| compound | symmetry | functional | result |
|---|---|---|---|
| Tl2CaCdCl6 | P4mm | r2SCAN+rVV10 shifted to the HSE06 gap | long-wavelength refractive index 1.85; ε_inf 3.41; refractive index at 589 nm 1.89; long-wavelength birefringence 0.007; birefringence value (Δn) at λ = 589 nm 0.008; constringence 31 |
| VSe₄ | C2/c | r2SCAN+rVV10 shifted to the HSE06 gap | long-wavelength refractive index 2.94; ε_inf 8.63; refractive index at 589 nm 3.52; long-wavelength birefringence 0.128; birefringence value (Δn) at λ = 589 nm 0.178; direct-transition absorption onset at α = 1 × 10⁴ cm⁻¹ 1.65 eV |